{"compound": "Ta₄W₃Rh", "space_group": "Pmmm", "method": "r2SCAN", "reflectivity at 450 nm [%]": 53, "reflectivity at 550 nm [%]": 60, "reflectivity at 633 nm [%]": 64, "reflectivity at 650 nm [%]": 65}